{"compound": "Co3Si2Sr", "space_group": "#191", "method": "r²SCAN", "interband ε2 (0.5 eV)": 30, "interband ε2 (0.75 eV)": 42, "interband ε2 (1 eV)": 30, "interband ε2 (1.25 eV)": 21, "interband ε2 (1.5 eV)": 16, "interband ε2 (2 eV)": 13}